Calculated properties

Crystal  Symmetry  System  Theory  Result
V$_{4}$MoAl  No. 123  at 2 GPa  HISS  volume 13.5 Å³/atom
Tb$_{4}$Fe$_{3}$B$_{6}$(110) surface  No. 12  Tb termination above 2 B and Tb  r2SCAN  work function 2.64 eV
Zr$_{5}$Co  No. 123  -  EAM (force field)  shear modulus (Hill average) 34.24 GPa; Young's modulus (Hill average) 92.49 GPa; elastic constant C11 141.3 GPa; elastic constant C12 72.43 GPa; elastic constant C13 95.25 GPa; elastic constant C33 120.5 GPa
YCuO$_{2}$(10$\bar{1}$0) [P6$_{3}$/mmc]/aluminum phosphide (110) [F$\bar{4}$3m] heterojunction  -  -  r2SCAN+rVV10 with HSE06 band edges  valence offset (film less substrate) -0.63 eV; conduction offset (film less substrate) 1.03 eV
MgHgZn$_{2}$TeSe$_{3}$  No. 8  +3% biaxial strain in the (001) plane, other dimensions held  r2SCAN  calculated band gap 1.15 eV
Ba$_{4}$In$_{2}$Te$_{2}$Se$_{5}$  No. 127  -  r2SCAN+rVV10  field gradient Vzz (In) -2.80 ×10²¹ V/m²; field gradient's asymmetry (In) 0.94; quadrupole coupling size (In) 52.2 MHz; highest NQR line (In) 8.04 MHz; field gradient Vzz (Te) -30.5 ×10²¹ V/m²; field gradient's asymmetry (Te) 0.09
Sr8Ni  Fm-3m  -  r2SCAN  volume 50.1 Å³/atom
BiCuPdS$_{3}$  No. 19  -  r2SCAN shifted to the HSE06 gap  refractive index at 589 nm (along a) 4.08; refractive index at 589 nm (along b) 4.95; refractive index at 589 nm (along c) 5.19
Mn4GaAlC2  P-6m2  -  r2SCAN  mean Bader basin volume (Mn) 10.5 Å³; mean Bader basin volume (Ga) 16.1 Å³; mean Bader basin volume (Al) 13.8 Å³; mean Bader basin volume (C) 9.2 Å³
β-germanium disulfide  -  Al replacing Ge (Al$_\text{Ge}$), site 4e at 0.17 0.69 0.78  r2SCAN+rVV10 with HSE06 band edges  unpaired electrons (charge +1) 0.00; unpaired electrons (charge 0) 1; unpaired electrons (charge -1) 0.00
Ag4SiGeSe2S4  Cm  -  r2SCAN  volume 23.0 Å³/atom
SrMg$_{2}$As$_{2}$O$_{8}$  No. 148  -  DSH  calculated band gap 7.66 eV